crystal	symmetry	case	functional	work function Φ [eV]
GeMg2N2(100) surface	P4_2/mbc, #135	-	DFT-r2SCAN	4.19
CuPtSb(110) surface	F-43m, #216	film thickness 12.9 Å	DFT-PBEsol	4.76